Computed values

Formula	Space group	Theory	Result
CdZn2Sb2P4	No. 111	RPBE	conventional cell volume 232.6 Å³; number of atoms in the cell 9
InScSi2O7	No. 5	LDA	conventional cell volume 252.8 Å³; number of atoms in the cell 22; volume per atom 11.49 Å³
Ga3Li	No. 221	PET-OMAD-S (machine-learned potential)	conventional cell volume (4 atoms) 63.45 Å³
In4Au2Cu	No. 166	r2SCAN	conventional cell volume (hexagonal axes) 458.8 Å³; number of formula units Z 3